Crystal & Space group & Functional & Result \\
\hline
Cs$_{3}$LaI$_{6}$ & P4$_{2}$/m, no. 84 & r2SCAN+rVV10 & C$_{16}$ -0.4 GPa \\
CaMg$_{2}$Sn$_{3}$ & Cmmm, no. 65 & r²SCAN & C$_{44}$ 16.9 GPa; C$_{55}$ 17.4 GPa; C$_{66}$ 26.6 GPa \\
chalcocyanite (copper sulfate) & - & r²SCAN & C$_{44}$ 36.6 GPa; C$_{55}$ 50.0 GPa; C$_{66}$ 33.7 GPa \\
Sc$_{2}$Ti$_{2}$C$_{3}$ & C2/m, no. 12 & r²SCAN & C$_{44}$ 103 GPa; C$_{55}$ 107 GPa; C$_{66}$ 109 GPa; C$_{15}$ -5.7 GPa; C$_{25}$ -2.2 GPa; C$_{35}$ 14.1 GPa \\
MnNiRhPt & Pmmm, no. 47 & r²SCAN & C$_{44}$ 127 GPa; C$_{55}$ 127 GPa; C$_{66}$ 140 GPa \\
LaZnSn2 & P4/nmm & r²SCAN & C$_{11}$ 109 GPa; C$_{12}$ 37.6 GPa; C$_{13}$ 44.4 GPa; C$_{33}$ 68.5 GPa; C$_{44}$ 33.6 GPa; C$_{66}$ 48.4 GPa \\
AgIn4Ga & I4/mcm & r²SCAN & C$_{11}$ 66.4 GPa; C$_{12}$ 36.2 GPa; C$_{13}$ 45.0 GPa; C$_{33}$ 63.2 GPa; C$_{44}$ 0.8 GPa; C$_{66}$ 8.8 GPa \\
Zr3Ni2Rh2As4 & Pm & r²SCAN & C$_{44}$ 74.3 GPa; C$_{55}$ 55.0 GPa; C$_{66}$ 73.5 GPa; C$_{15}$ -10.4 GPa; C$_{25}$ 4.5 GPa; C$_{35}$ -17.1 GPa \\
SrCaPt2Zn2 & P-3m1 & r²SCAN & C$_{11}$ 133 GPa; C$_{12}$ 83.1 GPa; C$_{13}$ 48.1 GPa; C$_{33}$ 63.1 GPa; C$_{44}$ 30.9 GPa; C$_{14}$ -0.1 GPa \\
C$_{12}$H$_{10}$Cl$_{2}$N$_{2}$O$_{6}$ & P-1, no. 2 & r2SCAN+rVV10 & C$_{44}$ 8.6 GPa; C$_{55}$ 19.1 GPa; C$_{66}$ 21.4 GPa; C$_{14}$ -2.6 GPa; C$_{15}$ 25.6 GPa; C$_{16}$ -6.5 GPa \\
ZnInGaTeS$_{3}$ & P1, no. 1 & r2SCAN+rVV10 & C$_{45}$ -2.4 GPa; C$_{46}$ 2.0 GPa; C$_{56}$ 1.5 GPa \\
LaY$_{2}$In$_{9}$ & P4/mmm, no. 123 & r²SCAN & C$_{11}$ 95.0 GPa; C$_{12}$ 40.0 GPa; C$_{13}$ 40.3 GPa; C$_{33}$ 95.0 GPa; C$_{44}$ 31.3 GPa; C$_{66}$ 29.8 GPa \\